Computed values

## TlMn2Se4 in P2/m
r²SCAN+rVV10 results
per-atom electron population of the occupied Tl(6s) states: 1.8
occupied Tl 6s band center relative to the Fermi level: -5.18 eV
per-atom electron population of the occupied Tl(6p) states: 1.0
per-atom electron population of the occupied Mn(3d) states: 5.3
occupied Mn 3d band center relative to the Fermi level: -3.65 eV
per-atom electron population of the occupied Se(4p) states: 4.6

## CaIr2GaGe in P4/nmm
DFT (r2SCAN) results
per-atom electron population of the occupied Ge(4s) states: 1.4
occupied Ge 4s band center relative to the Fermi level: -9.77 eV
per-atom electron population of the occupied Ge(4p) states: 3.0
occupied Ge 4p band center relative to the Fermi level: -4.23 eV

## InAl3As4 in P-43m
DFT (r2SCAN) results
per-atom electron population of the occupied In(5s) states: 1.0
VBM-referenced center of mass of the occupied In 5s partial DOS: -5.61 eV
per-atom electron population of the occupied In(5p) states: 1.7
per-atom electron population of the occupied Al(3p) states: 1.7
per-atom electron population of the occupied As(4s) states: 1.4
VBM-referenced center of mass of the occupied As 4s partial DOS: -10.65 eV

## ordered In0.875Ga0.125P in F-43m
r²SCAN+rVV10 results
per-atom electron population of the occupied In(5s) states: 1.0
VBM-referenced center of mass of the occupied In 5s partial DOS: -6.07 eV
per-atom electron population of the occupied In(5p) states: 1.7
per-atom electron population of the occupied Ga(4s) states: 1.0
VBM-referenced center of mass of the occupied Ga 4s partial DOS: -7.08 eV
per-atom electron population of the occupied Ga(4p) states: 1.8